Calculated properties

We ran PET-OMat-S+D3(BJ) (machine-learned potential) on PbFCl-type bismuth oxybromide and found that its volume of the conventional unit cell is 124.1 Å³ and its number of formula units Z is 2. When Ta3VNi2 (Fmm2) is calculated with HISS, the volume of the conventional unit cell is 351.8 Å³, the number of atoms in the cell is 24 and the volume per atom is 14.66 Å³. We ran PBE0 on Rb3Nb2AsSe11 (Cc) and found that its unit-cell volume is 2126 Å³ and its number of atoms in the cell is 68. We ran PET-MAD-S 1.6 (machine-learned potential) on LiAgH₂ (R-3m, rhombohedral) and found that its unit-cell volume (hexagonal axes, 12 atoms) is 113.5 Å³.